According to r2SCAN, LiAg$_{3}$Bi$_{2}$O$_{6}$ in No. 5 has a unit cell volume of 375.6 Å³ and a number of atoms in the cell of 24.

At the MS2 level, ZrAl3-type Pd$_{3}$In in No. 139 shows a cell volume V (Z = 4) of 250.8 Å³ and a volume per atom of 15.68 Å³.